First-principles data

With r²SCAN+rVV10, we obtain for orthorhombic As3Ba3OTa [Pnma] (at a temperature of 600 K) a lattice component of thermal conductivity (κ_l) of 1.0 W/mK, a k_L (no isotope scattering) of 1.1 W/mK, a κ_lat (grain size 100 nm) of 0.86 W/mK, a lattice component of thermal diffusivity of 0.82 mm²/s, a C_V per unit volume of 1.28 MJ/(m³ K) and an anharmonic phonon line width in % of frequency (heat-capacity-weighted average) of 3.1.

With r²SCAN+U, we obtain for monoclinic Fe2O5Te [P21/c] (at a temperature of 300 K) a lattice component of thermal conductivity (κ_l) of 4.5 W/mK, a k_L (no isotope scattering) of 4.5 W/mK, a κ_lat (grain size 100 nm) of 2.9 W/mK, a lattice component of thermal diffusivity of 1.8 mm²/s, a C_V per unit volume of 2.54 MJ/(m³ K) and an anharmonic phonon line width in % of frequency (heat-capacity-weighted average) of 2.2.